First-principles data

Crystal; Space group; Functional; Spin-wave bandwidth [meV]
rhombohedral Co2PbTlBr8; No. 148; r²SCAN; 14